Calculated properties

At the r²SCAN+rVV10 level, AcSI (R-3m) (at 300 K) shows a κ_L along a in a single 100 nm grain of 2.8 W/mK, a lattice contribution to the thermal conductivity along b within one grain of size 100 nm of 2.8 W/mK and a c-axis κ_ph within one 100 nm crystallite of 0.47 W/mK.

At the PET-OMat-S (machine-learned potential) level, Ga4In3NAs6 (Cm) shows a lowest zone-center optical phonon frequency (negative if imaginary) of 44.46 cm⁻¹.

According to r²SCAN, an isolated As solute atom in V3GeC (Cmcm) (remark: it replaces Ge; with a chemical potential of -0.7 eV for the replaced atom) has an enthalpy of solution from the pure element of -1.01 eV.

At the r²SCAN level, Li3MgFe4As4 (Pmm2) shows a computed electronic band gap of 0.2 eV.

According to Stillinger-Weber (force field), CdHgZn2Se4 (cadmium mercury zinc selenide) (Pm) has a bulk elastic modulus of 60 GPa.

At the r²SCAN with HSE06 band edges level, a Co_{Mg} center in Mg4HgS5 (magnesium mercury sulfide) (R3m) (3a (0, 0, 0)) shows a photoluminescence linewidth at 300 K for recombination of a conduction-band electron with the defect in charge state +1 of 0.29 eV.

At the r²SCAN+U level, CdGaCrO4 (cadmium gallium chromium oxide) (Imma) shows a ΔE_hull of 0.0 meV per atom and a crystallographic density D_x of 6.18 g/cm^3.

According to r²SCAN+rVV10, amorphous 61.7ZrO2·23.5La2O3·14.8SiO2 (remark: a learned potential made the glass) has an optical dielectric constant of 4.20 and a static relative permittivity of 21.9.

According to r²SCAN + SOC, HgZnS2 (mercury zinc sulfide) (P-4m2) (remark: The undoped crystal's own electrons and holes change the coefficient by 10 μV/K or more up to 10¹⁸ per cm³ at 900 K, and the second set's often at heavier doping and lower temperature too. Those values hang on the gap, and on giving electrons and holes the same relaxation time. r2SCAN usually makes a gap too narrow. HSE06 gives these bands a gap of 1.54 eV) has a 600 K thermoelectric power (TEP) without doping of -521 μV K⁻¹ and a 900 K thermoelectric power (TEP) without doping of -341 μV K⁻¹.

At the r²SCAN+D3(BJ)-ATM level, double perovskite CdBa2TeO6 shows an atomic volume of 15 Å^3/atom.

At the r²SCAN level, Au6In intermetallic (C2/m) shows a crystallographic density D_x of 17.08 g/cm^3, a mean nearest-neighbour distance of 2.900 Å, an a-axis length of 9.336 Å, a b lattice parameter of 4.126 Å, a c of 6.607 Å and a lattice angle β of the conventional cell of 97.81 deg.

According to r²SCAN+rVV10, the (101) surface of InGa2N3 (Cm) has a surface energy per unit area of 1.8 J/m2.

According to r²SCAN, Ni20Sn3B6 (nickel tin boride) (Fm-3m) has an interband contribution to ε_2 at 3 eV of 14 and an interband contribution to ε_2 at 5 eV of 7.7.

At the TM level, VW5Sn2 intermetallic (P-4m2) shows a density of states N(E) averaged over approximately E_F ± 0.2 eV of 0.551 states/eV per atom.

At the r²SCAN level, SrIrIn2 intermetallic (Cmcm) shows a R(450 nm) of 46 %, a R(550 nm) of 47 %, a R(633 nm) of 55 % and a R(650 nm) of 55 %.

At the r²SCAN level, MgCuAu4Al2 intermetallic (R-3m) shows a density of states at the Fermi level with spin-orbit coupling of 0.24 per eV per atom.

At the r²SCAN level, MgRh5 (Cm) shows an average Bader charge of Mg of 1.59 e and an average Bader charge of Rh of -0.32 e.

At the r²SCAN+rVV10 level, P42/mnm TaO2(100) deposited on Pnma SnS(100) (remark: this method failed a lab check: work of separation) shows a work of separation of 0.255 J/m2.

At the PET-OMat-S (machine-learned potential) level, NaPrO2 (sodium praseodymium oxide) (I41/amd) shows an atomic volume of 16 Å^3/atom.

According to HSE, PbGe3Se2Te2 (Cm) has a computed smallest direct gap of 1.046 eV.

According to r²SCAN + SOC, Y3Ni7Rh2 intermetallic (R-3m) has a magnetic anisotropy constant K of 0.71 MJ/m³ and a μ₀M_spin of 0.18 T.

According to r²SCAN+U, MgCoFe2Ti3P6O24 (P1) has a ΔE_hull of 50 meV per atom and a crystallographic density D_x of 3.35 g/cm^3.

At the r²SCAN level, Sc5TiC4 (scandium titanium carbide) (C2/m) shows a ρλ along the worst axis of 101 ×10⁻¹⁶ Ω m² and a degree of transport spin polarisation of 13 %.

According to r²SCAN+rVV10, Ba2SiTe5 (Pnma) has a computed electronic band gap of 0.3 eV.